crystal; space group; functional; result
Tl2CuPa2S6; C2/m; r2SCAN+rVV10; "unit-cell volume 612.9 Å³; number of atoms in the cell 22"
AgLi2NaRb4Te4; I-42m, #121; WC; unit-cell volume (Z = 2) 783.7 Å³